## orthorhombic ordered CrTeI0.5Cl0.5 (Pmm2)
r2SCAN+rVV10 results
partial DOS of Cr 3d states at EF per eV and Cr atom: 0.31
partial DOS of Te 5s states at EF per eV and Te atom: 0.035
partial DOS of Te 5p states at EF per eV and Te atom: 0.12
partial DOS of I 5p states at EF per eV and I atom: 0.064
partial DOS of Cl 3p states at EF per eV and Cl atom: 0.038

## orthorhombic C16H8Te3 (P212121)
PBE0-1/3 results
theoretical electronic band gap: 3.98 eV

## ZnGaSnBi3 (Imm2)
LDA results
volume: 33.0 A^3/atom

## rhombohedral Cs2HgTcCl6 (R-3m)
r2SCAN+rVV10 results
magnetic moment per atom: 0.00 μB per atom

## monoclinic BiCuO2 (P21/m), H_i center
r2SCAN+rVV10 with HSE06 band edges results
zero-phonon transition energy for hole capture by the q = -1 defect: 1.34 eV
reorganisation energy λ for hole capture by a centre of charge -1: 0.48 eV
average phonon energy ⟨ħω⟩ for hole trapping at a defect of charge -1: 65 meV
HR factor S, lower limit (h⁺ capture, charge state -1): 7.3
ΔEb (classical, nonradiative hole capture, q = -1): 0.39 eV
emission peak energy for radiative hole capture in charge state -1: 0.87 eV

## monoclinic NaFe2Cl8 (C2/m)
r2SCAN+U+rVV10 results
magnetic moment per atom: 0.00 μB per atom

## w-AlN, Ni_Al center
r2SCAN with HSE06 band edges results
unpaired-spin count for q = +2: 1
unpaired-spin count for q = +1: 2
unpaired-spin count for q = 0: 3
unpaired-spin count for q = -1: 2
unpaired-spin count for q = -2: 1

## hexagonal Al3BC3 (P63cm), V_Al center, 6c site (0.35, 0, 0.89), most favorable growth conditions for this defect
r2SCAN with HSE06 band edges results
remark: further charges may be stable
formation energy (charge +3, Fermi level at VBM): 3.75 eV
formation energy (charge +2, Fermi level at VBM): 4.54 eV
formation energy (charge +1, Fermi level at VBM): 6.00 eV
formation energy (charge -1, Fermi level at VBM): 6.46 eV
formation energy (charge -2, Fermi level at VBM): 7.60 eV
formation energy (charge -3, Fermi level at VBM): 9.19 eV

## cubic Laves phase LuAl2
RPBE results
volume: 19.9 A^3/atom

## Mg3CdO4 (Pmn21)
r2SCAN results
mean atoms-in-molecules (AIM) basin volume for Mg: 5.1 Å³
mean atoms-in-molecules (AIM) basin volume for Cd: 17.0 Å³
mean atoms-in-molecules (AIM) basin volume for O: 17.5 Å³

## hexagonal La10Ge3Bi3 (P-62m)
r2SCAN results
ΔEf: -0.88 eV/atom

## rhombohedral MgBe3S2Te2 (R3m)
OFR2 results
volume: 20.4 A^3/atom

## TlIn2GaBr4 (P2/m)
r2SCAN+rVV10 results
ΔEf: -0.67 eV/atom

## (110) tetragonal LaRuBN surface (P4/nmm), terminated by half a plane of LaBN over Ru
r2SCAN results
tensile surface stress τ averaged over in-plane directions: 2.3 N/m

## tetragonal MoZn (I4/mmm)
r2SCAN+rVV10 results
volume: 14.7 A^3/atom

## rhombohedral Ti2CSb (R-3m)
r2SCAN results
CIELAB lightness L*: 78
CIELAB a*: -3
colour coordinate b*: 15
C*: 15